Computed values

Compound; Symmetry; Case; Method; Remark; Result
Ta8Nb2Ni; C2/m; -; PET-OMat-S (machine-learned potential); -; bulk modulus 189 GPa
K3Ce(PO4)2; P21/m; -; r2SCAN+U; -; "number of electrons in occupied 3p states per K atom 6.0; DOS-weighted average of E − E_VBM over occupied K 3p states -13.72 eV; number of electrons in occupied 5d states per Ce atom 1.1; DOS-weighted average of E − E_VBM over occupied Ce 5d states -5.49 eV; number of electrons in occupied 4f states per Ce atom 1.2; DOS-weighted average of E − E_VBM over occupied Ce 4f states -0.26 eV"
LiRbK₂OI₂; I4mm; -; PBEsol0; -; calculated electronic band gap 3.68 eV
Cs6TcP4; P63mc; -; DFT-HSE06; -; highest Tc on-site moment magnitude within atom-centered spheres 0.37 μB
Li₃RhO₄; I4/mmm; -; DFT-PBEsol; -; E_form -1.16 eV/atom
Sc2Te3; C2/c; -; DFT-HSE06; -; "calculated minimum direct energy gap 0.92 eV; calculated band gap including spin-orbit coupling 0.19 eV; calculated min. direct gap (incl. SOC) 0.89 eV"
La₄Bi₃Te; I4/mmm; -; r2SCAN+rVV10; -; "modulus of rigidity 31 GPa; elastic modulus 79 GPa"
Ca3Cu4Ga4; I-43m; (001) surface, 11.1 Å film; DFT-r2SCAN; -; N(E) within ~0.2 eV of E_F 0.628 states/eV per atom
NaZr₂F₈; C2/m; -; DFT-HSE06; -; calculated electronic band gap 0.00 eV
C₃₀H₄₁KO₆Si; R3m; -; r2SCAN+rVV10; -; "ΔE_hull 255 meV/atom; atomisation energy per atom 4.61 eV/atom; ρ_calc 1.19 g/cm^3"
NaScP₂S₆; Fdd2; -; DFT-r2SCAN; -; "electronic dielectric constant 4.24; lattice contribution to the permittivity ε_latt 2.86; optical refractive index 2.06; birefringence δ 0.298; below-gap reflectance 0.120; electronic dipole polarizability 31.4 Å³ per formula unit"
cubic ZnTe(110) on top of monoclinic PbTi₃O₇(100); -; -; r2SCAN+rVV10 with HSE06 band edges; -; "hole barrier from ZnTe into PbTi₃O₇ 1.14 eV; electron barrier from PbTi₃O₇ into ZnTe -0.111 eV"
Zn₂SnSiBiAs₃; P1; -; SevenNet-l3i5 (machine-learned potential); -; "G_VRH 15.40 GPa; Young's modulus (Voigt–Reuss–Hill average) 41.74 GPa; isotropic Poisson ratio (VRH) 0.355; longitudinal wave velocity of the polycrystalline aggregate 3.514 km/s; polycrystalline transverse sound velocity 1.664 km/s; elastic-constant Debye temperature T_D 186.8 K"
Cu2HgSiSe2S2; Fmm2; V on Cu's site; DFT-HSE06; further charges may be stable; "E(2+/+) - E_VBM 0.24 eV; E_CBM - E(2+/+) 1.08 eV"
ordered TiGe₀.₇₅Si₀.₂₅; P2₁/m; -; DFT-r2SCAN; -; "single-axis rms displacement u_rms (Ti, 0 K) 0.041 Å; single-axis rms displacement u_rms (Ge, 0 K) 0.037 Å; single-axis rms displacement u_rms (Si, 0 K) 0.046 Å"
CaLaPtAu; F4̄3m; -; DFT-r2SCAN; -; E_form -0.97 eV/atom
Y2Co15Ni2; R-3m; -; DFT-r2SCAN; -; "(ρλ)_max (worst transport axis) 16.6 ×10⁻¹⁶ Ω m²; degree of transport spin polarisation 77 %"
Ni3Cr2O8; C2221; -; PBEsol+U; -; "electronic dielectric constant 8.61; lattice contribution to the permittivity ε_latt 5.80; optical refractive index 2.93; birefringence δ 0.224; below-gap reflectance 0.242; electronic dipole polarizability 23.4 Å³ per formula unit"
ordered K₂Se₀.₅Te₀.₅; R3̄m; -; RS-DDH; -; calculated electronic band gap 3.80 eV
Sc₂Pd₆B; Fm3̄m; -; SevenNet-0 (machine-learned potential); -; lowest optical-branch frequency at the BZ center (negative for an imaginary mode) 56.54 cm^-1
La₃CuGeSe₇; P6₃; antisite Cu on the La sublattice, growth conditions most conducive to defect formation; r2SCAN+rVV10 with HSE06 band edges; -; "formation energy in the +1 charge state with the Fermi level at the valence band maximum 2.22 eV; formation energy in the -1 charge state with the Fermi level at the valence band maximum 2.53 eV; formation energy in the -2 charge state with the Fermi level at the valence band maximum 3.35 eV"
M-YTaO₄; -; Ta interstitial; DD-RSH-CAM; further charges may be stable; "E(5+/4+) - E_VBM 3.73 eV; E_CBM - E(5+/4+) 3.25 eV; E(4+/3+) - E_VBM 3.78 eV; E_CBM - E(4+/3+) 3.20 eV; E(3+/+) - E_VBM 4.43 eV; E_CBM - E(3+/+) 2.55 eV"
Na₄Al₃Si₃O₁₂I; P4̄3n; -; DFT-r2SCAN; without LO-TO splitting; highest phonon wavenumber at q = 0 (without LO–TO splitting) 1095 cm^-1
YVSi; P4/nmm; -; DFT-r2SCAN; -; "modulus of rigidity 59.4 GPa; elastic modulus 149 GPa; Poisson's ratio ν 0.26; ρ_calc 4.89 g/cm^3; K 101 GPa; universal anisotropy 1.6"